Calculated properties

We ran DFT (PBE) on Al2FeGa in P42/mnm and found that its volume of the unit cell is 252.2 Å³ and its number of formula units Z is 4. When Heusler LuCu2In in Fm-3m is calculated with PET-OMat-S (machine-learned potential), the volume of the unit cell is 279.2 Å³ and the number of atoms in the cell is 16. We ran PET-OMat-S (machine-learned potential) on MgMnO2 in P21/m and found that its volume of the unit cell (16 atoms) is 169.4 Å³. We ran r2SCAN+SOC on CCuTi2 in P63/mmc and found that its volume of the unit cell (Z = 2) is 103.2 Å³ and its volume per atom is 12.90 Å³. We ran r2SCAN-L on Al2BaRh in R-3m and found that its volume of the unit cell (hexagonal axes) is 294.6 Å³, its number of atoms in the cell is 12 and its volume per atom is 24.55 Å³. We ran MACE-MPA-0 (machine-learned potential) on GaLaZn in Ima2 and found that its volume of the unit cell (12 atoms) is 273.5 Å³ and its volume per atom is 22.79 Å³. We ran r2SCAN+rVV10 on CdHg2S2Te in Cmc21 and found that its volume of the unit cell is 677.0 Å³ and its number of atoms in the cell is 24. We ran DFT (r2SCAN) on CoCs3CuO4 in Immm and found that its volume of the unit cell is 910.4 Å³, its number of formula units Z is 4 and its volume per atom is 25.29 Å³. We ran DFT (r2SCAN) on N5W3 in Cm and found that its volume of the unit cell (96 atoms) is 1057 Å³. We ran r2SCAN+U on LaFe2PaO8 in I-4m2 and found that its volume of the unit cell (Z = 2) is 340.6 Å³. When GeN2Ti4 in P63/mmc is calculated with DFT (r2SCAN), the volume of the unit cell (Z = 2) is 176.8 Å³ and the volume per atom is 12.63 Å³. We ran DFT (r2SCAN) on Co5FeGa2 in P4/mmm and found that its volume of the unit cell is 92.00 Å³ and its number of formula units Z is 1. We ran DFT (r2SCAN) on vaterite LuBO3 in C2/c and found that its volume of the unit cell (60 atoms) is 626.4 Å³. We ran SevenNet-0 (machine-learned potential) on SiGe in Imm2 and found that its volume of the unit cell is 262.1 Å³ and its number of formula units Z is 6. We ran hybrid DFT (HSE06) on BaCaMg4Au6 in I4/mmm and found that its volume of the unit cell (24 atoms) is 504.6 Å³. We ran r2SCAN+rVV10 on K2NiTe2 in Immm and found that its volume of the unit cell (10 atoms) is 305.2 Å³. We ran DFT (r2SCAN) on Fe3LaNa2O9 in P-3m1 and found that its volume of the unit cell is 158.4 Å³ and its number of formula units Z is 1. We ran DFT (PBEsol) on MgMn4Sn in F-43m and found that its volume of the unit cell is 311.1 Å³ and its number of atoms in the cell is 24. We ran DFT (r2SCAN) on GeO16Si7 in Immm and found that its volume of the unit cell is 383.0 Å³ and its number of formula units Z is 2. When BaO6Ru2Sr in P4/mmm is calculated with MACE-MPA-0 (machine-learned potential), the volume of the unit cell is 130.0 Å³ and the number of formula units Z is 1. When C2Si7Sn in Cm is calculated with DFT (PBEsol), the volume of the unit cell is 337.5 Å³ and the number of formula units Z is 2. When Ir3Ru3Ti2 in P-3m1 is calculated with DFT (PBEsol), the volume of the unit cell is 224.1 Å³ and the number of atoms in the cell is 16. We ran DFT (PBE) on Al3LuO9Sc2 in Cmmm and found that its volume of the unit cell (30 atoms) is 295.2 Å³ and its volume per atom is 9.839 Å³. When antifluorite Na2O is calculated with DFT (PBE), the volume of the unit cell is 175.0 Å³ and the number of formula units Z is 4.